Simulation summary

KPrSiS4 [#4], at 600 K by r2SCAN+rVV10 => frequency at 50% cumulative lattice thermal conductivity for 100 nm grains 36 1/cm, frequency at 90% cumulative lattice thermal conductivity for 100 nm grains 213 1/cm
BaPa4O10 [#139] by DFT (r2SCAN) => DOS(EF) (with SOC) 0.53 per eV per atom
Na32Mn7SnO32 [P1] by r2SCAN+U => bulk elastic modulus 58 GPa
BeGeAs2 [I-42d], interstitial Ge, in the growth that favours it most by r2SCAN with HSE06 band edges => formation energy at the VBM for charge state +1 3.91 eV, formation energy at the VBM for charge state 0 4.29 eV, formation energy at the VBM for charge state -1 5.64 eV
NbNiCuIn [#216] by DFT (r2SCAN) => elastic stiffness C11 205 GPa, elastic stiffness C12 150 GPa, elastic stiffness C44 86.2 GPa
half-Heusler MnIrSb, recoil-free γ-ray resonance absorption by iridium-193 by DFT (r2SCAN) => Ir isomer shift relative to Ir metal 0.31 mm/s, quadrupole splitting ΔEQ of Ir 0.00 mm/s
Sr4ZnIn [#123] by DFT (r2SCAN) => modulus of rigidity 13.2 GPa, Young's modulus 32.2 GPa, ν 0.22, crystal density 3.75 g/cm^3, bulk modulus 19.3 GPa, AU 0.29
GeSiO4 [Cmmm], +1% biaxial strain in the (001) plane by PET-MAD-S 1.6 (machine-learned potential) => strain energy Es 2.316 meV per atom, avg. in-plane stress (+ = tension) 4.234 GPa
rhombohedral Pt2Te3(0001) on top of rhombohedral Bi2Se3(0001) by r2SCAN+rVV10 => shortest film–substrate distance 3.60 Å, interface dipole potential -0.191 eV
MgGeO3 (magnesium metagermanate) [#61] by DFT (r2SCAN) => phonon free energy Fph(50 K) 77 meV per atom, phonon free energy Fph(100 K) 77 meV per atom, phonon free energy Fph(200 K) 70 meV per atom, phonon free energy Fph(298 K) 57 meV per atom, phonon free energy Fph(600 K) -18 meV per atom, phonon free energy Fph(1000 K) -171 meV per atom
Cs3La2AcS6 [#12] by r2SCAN+rVV10 => energy above the convex hull 4 meV per atom, crystal binding energy relative to isolated atoms 4.95 eV atom⁻¹, crystal density 4.59 g/cm^3, E_form (SOC) -2.191 eV atom⁻¹
Au6ZnGa [#65], +1.5% shear strain between [010] and [100] by DFT (r2SCAN) => average nearest-neighbour interatomic distance 2.751 Å, shortest Zn–X distance (X in the first shell) 2.704 Å, longest Zn bond length in the first coordination shell 3.073 Å
F-43m GaP(110) on P-4m2 Si3Ge(112) [diamond structure (110)] by r2SCAN+rVV10 (remark: not checked against measurements) => valence band offset Ev(GaP) − Ev(Si3Ge) -0.60 eV, conduction band offset Ec(GaP) − Ec(Si3Ge) 0.72 eV
Na3LiSr2O4 [#8], -2% biaxial strain in the (100) plane by DFT (r2SCAN) => minimum optical phonon frequency ω_min at the Γ point (imaginary modes negative) 101.5 1/cm, orientationally averaged electronic relative permittivity εr,∞ 3.113, directionally averaged long-wavelength refractive index 1.764
Ti2Zn2Al [Cmmm] by DFT (r2SCAN) => mean Bader charge on titanium atoms 0.96 e, mean Bader charge on zinc atoms -0.85 e, mean Bader charge on aluminum atoms -0.22 e
Mn2Ge [#194], (11-20) slab by DFT (r2SCAN) => electron work function 4.27 eV
SrCdZn2O4 [#121] by DFT (r2SCAN) => formation energy per atom -1.76 eV atom⁻¹
YScF6 [#225] by RS-DDH => theoretical lowest direct bandgap 12.39 eV
Sc2AsSe [R-3m], on the lattice of Sc2AsS by DFT (PBEsol) => (ρλ)_ab 13.02 10⁻¹⁶ Ω m², ρλ product along [001] 13.83 10⁻¹⁶ Ω m²
MgMn2B6 [#71] by DFT (r2SCAN) => formation energy per atom -0.24 eV atom⁻¹
C5H12N8O8 [#82] by r2SCAN+rVV10 => electron effective mass 3.60 mₑ
Hf4BiSbAs2 [#187] by DFT (r2SCAN) => worst-axis ρ0λ 62.6 ×10⁻¹⁶ Ω m²
SrMnN2 [#14], at 600 K by DFT (r2SCAN) => lattice component of thermal conductivity (κl) 1.4 W/m-K, isotopically pure κph 1.4 W/m-K, lattice thermal conductivity of a polycrystal with 100 nm grains 1.3 W/m-K, lattice thermal diffusivity (D_lat) 0.54 mm²/s, CV/V 2.69 MJ/(m³ K), specific-heat-weighted anharmonic phonon linewidth in percent of frequency 7.0
Sc3AlC3 [Pmma] by DFT (r2SCAN) => elastic stiffness C44 66.7 GPa, elastic stiffness C55 63.2 GPa, elastic stiffness C66 56.7 GPa